Compound; Theory; Hole barrier from the first layer into the second [eV]; Calculated first layer's gap [eV]; Calculated second layer's gap [eV]
K0.5Na0.5TaO3/CaHfO3 on SrTiO3(001); a dielectric-dependent hybrid + SOC; 0.049; 4.009; 6.712
Ba0.5Pb0.5Sn0.5Ti0.5O3/SrZrO3 interface, (001) orientation, at the in-plane lattice constant of Ba0.5Pb0.5Sn0.5Ti0.5O3; a dielectric-dependent hybrid + SOC; 0.675; 4.089; 5.877